DFT results

1. BaV6Se8 (R-3, rhombohedral): r2SCAN unit cell volume (hexagonal axes, Z = 3) 991.4 Å³